| compound | space group | functional | result |
|---|---|---|---|
| Br3ISi | R3m | rev-vdW-DF2 | volume of the conventional unit cell (hexagonal axes) 563.4 Å³; number of atoms in the cell 15 |
| C4STa3Ti2 | P-3m1 | r2SCAN+rVV10 | cell volume (Z = 2) 244.6 Å³ |